Simulation summary

formula; symmetry; method; result
intermetallic Au₅Li; No. 189; PET-OMat-S (machine-learned potential); "conventional cell volume (Z = 1) 104.2 Å³; volume per atom 17.36 Å³"
LiMg₄Ru₂H₁₃ (lithium magnesium ruthenium hydride); No. 194; r2SCAN+rVV10; "cell volume 342.4 Å³; number of atoms in the cell 40"
monoclinic barium bismuthate; No. 12; MACE-MPA-0 (machine-learned potential); "unit cell volume 343.8 Å³; number of atoms in the cell 20"
Ba₃GaSb₃ (barium gallium antimonide); No. 62; r2SCAN+rVV10; unit-cell volume (56 atoms) 2143 Å³
RhAsP; No. 14; PET-OMAD-S (machine-learned potential); unit-cell volume (12 atoms) 192.4 Å³
intermetallic NbRu₃; No. 139; PBEsol; "unit cell volume 114.6 Å³; number of formula units Z 2"
rubidium aluminium sulfate; No. 164; r2SCAN; "conventional cell volume 172.3 Å³; number of atoms in the cell 12"
La₂BiS₅ (lanthanum bismuth sulfide); No. 2; r2SCAN+rVV10; "unit-cell volume (32 atoms) 797.1 Å³; volume per atom 24.91 Å³"
Ga₃Al₃TeSe₂S₃; No. 157; PET-OMat-S+D3(BJ) (machine-learned potential); "cell volume 284.2 Å³; number of atoms in the cell 12"
Nb2Co2GaSb; I-42d; HSE06; "conventional cell volume 386.0 Å³; number of atoms in the cell 24"
intermetallic LaHf; No. 221; vdW-DF3-opt2; "volume of the conventional unit cell 54.11 Å³; number of formula units Z 1"
Ga₂Al₅As₂Sb₅; No. 160; HSE06; unit cell volume (hexagonal axes, 42 atoms) 1149 Å³
intermetallic YMnZn; No. 194; r2SCAN; "cell volume 125.4 Å³; number of atoms in the cell 6; volume per atom 20.90 Å³"
Mg10GaBi; C2; vdW-DF-C09; cell volume V (24 atoms) 544.7 Å³
Cs2AgAuCl6; I4/mmm; r2SCAN; "conventional cell volume 594.8 Å³; number of atoms in the cell 20"
intermetallic Y₄NiIn₃; No. 123; r2SCAN; "unit cell volume (8 atoms) 196.9 Å³; volume per atom 24.61 Å³"
perovskite potassium trifluorozincate; No. 221; vdW-DF2; "unit cell volume (5 atoms) 72.05 Å³; volume per atom 14.41 Å³"
LaInZnTeSe₂; No. 6; r2SCAN; "unit-cell volume (Z = 2) 388.7 Å³; volume per atom 32.40 Å³"
Bi₂TiAlO₆ (bismuth titanium aluminum oxide); No. 225; SevenNet-l3i5 (machine-learned potential); "unit-cell volume 464.7 Å³; number of formula units Z 4; volume per atom 11.62 Å³"
InNbO3; I41md; r2SCAN; conventional cell volume (40 atoms) 600.0 Å³
K₂CuInCl₆ (potassium copper indium chloride); No. 225; r2SCAN+rVV10; "unit cell volume 989.6 Å³; number of atoms in the cell 40"
UReB₄ (uranium rhenium boride); No. 65; r2SCAN; "volume of the conventional unit cell 247.4 Å³; number of atoms in the cell 24"
Cs₃Mo₂Br₉ (cesium molybdenum bromide); No. 160; r2SCAN+rVV10; "cell volume V (hexagonal axes) 1398 Å³; number of atoms in the cell 42"
GeHfSiO₆; No. 3; MACE-MPA-0 (machine-learned potential); unit cell volume (Z = 1) 164.3 Å³
YRh3Ge2; P63/mmc; r2SCAN; "unit cell volume (Z = 2) 195.2 Å³; volume per atom 16.27 Å³"
Hg₂ZnS₃ (mercury zinc sulfide); No. 1; r2SCAN+rVV10; "cell volume 1614 Å³; number of atoms in the cell 72; volume per atom 22.42 Å³"
ordered Hf₀.₅Ti₀.₅As₀.₅P₀.₅; No. 186; PET-MAD-S 1.6 (machine-learned potential); "unit cell volume 139.6 Å³; number of atoms in the cell 8"
Ba₃ZnAs₂O; No. 123; PBEsol; "conventional cell volume 226.0 Å³; number of formula units Z 1"
GaBAs2; P-4m2; PET-OMAD-S (machine-learned potential); "unit cell volume 71.23 Å³; number of atoms in the cell 4"
bismuth diselenide; No. 12; r2SCAN+D3(BJ); "cell volume 667.7 Å³; number of formula units Z 8"
Ge3C; P63mc; LDA; "conventional cell volume (Z = 2) 133.2 Å³; volume per atom 16.65 Å³"
Ba₂CdSe₃ (barium cadmium selenide); No. 62; MACE-MPA-0 (machine-learned potential); "conventional cell volume 777.8 Å³; number of formula units Z 4"